First-principles data

When CsKTe (space group P4/nmm, #129) is calculated with r2SCAN + spin-orbit coupling, the r2SCAN gap with the coupling is 2.35 eV.